## Al<sub>2</sub>AsP in I-42d
PBEsol results
bulk modulus B: 79 GPa

## C<sub>2</sub>NiTa<sub>2</sub> in Immm
r2SCAN results
bulk modulus B: 306 GPa